r2SCAN+rVV10 predicts that Na4CaGe2Se6 in C2 has an energy above the hull (EAH) of 0.0 meV/atom, a cohesive energy Ec of 3.57 eV per atom and a density of 3.86 g cm⁻³.

r2SCAN+U predicts that K2NiPd2O6 in C2/m has an energy above the hull (EAH) of 0.0 meV/atom and a density of 5.02 g cm⁻³.

DFT (r2SCAN) gives K3Yb(PO4)2 in C2/m an energy above the hull (EAH) of 6 meV/atom, a cohesive energy Ec of 5.16 eV per atom, a density of 3.86 g cm⁻³ and an E_form (SOC) of -2.736 eV per atom.

r2SCAN+rVV10 predicts that Pb8O5(PO4)2 in C2/m has an energy above the hull (EAH) of 0.0 meV/atom, a cohesive energy Ec of 4.75 eV per atom, a density of 8.38 g cm⁻³ and an E_form (SOC) of -1.662 eV per atom.

r2SCAN+rVV10 predicts that HgI2Cl8 in C2/c has an energy above the hull (EAH) of 27 meV/atom, a cohesive energy Ec of 1.75 eV per atom, a density of 3.71 g cm⁻³ and an E_form (SOC) of -0.461 eV per atom.

DFT (r2SCAN) gives Cs3BiF6 in P21/c an energy above the hull (EAH) of 7 meV/atom, a cohesive energy Ec of 3.79 eV per atom, a density of 4.83 g cm⁻³ and an E_form (SOC) of -2.773 eV per atom.

DFT (r2SCAN) predicts that SrNpO4 in C2/m has an energy above the hull (EAH) of 66 meV/atom, a cohesive energy Ec of 6.13 eV per atom, a density of 7.77 g cm⁻³ and an E_form (SOC) of -3.246 eV per atom.

r2SCAN+rVV10 gives Tl2NpGeS4 in P2/m an energy above the hull (EAH) of 78 meV/atom, a cohesive energy Ec of 4.17 eV per atom, a density of 6.98 g cm⁻³ and an E_form (SOC) of -0.881 eV per atom.

r2SCAN+rVV10 predicts that C14H12Co3N2O12 in P-1 has an energy above the hull (EAH) of 161 meV/atom, a cohesive energy Ec of 5.17 eV per atom and a density of 2.44 g cm⁻³.

DFT (r2SCAN) predicts that Rb3PuO4 in P2/c has an energy above the hull (EAH) of 0.0 meV/atom, a cohesive energy Ec of 4.37 eV per atom, a density of 5.89 g cm⁻³ and an E_form (SOC) of -2.309 eV per atom.

DFT (r2SCAN) predicts that Rb2KNpO5 in Immm has an energy above the hull (EAH) of 14 meV/atom, a cohesive energy Ec of 4.71 eV per atom, a density of 5.00 g cm⁻³ and an E_form (SOC) of -2.425 eV per atom.

r2SCAN+U predicts that NaCaFeF6 in P321 has an energy above the hull (EAH) of 4 meV/atom and a density of 3.13 g cm⁻³.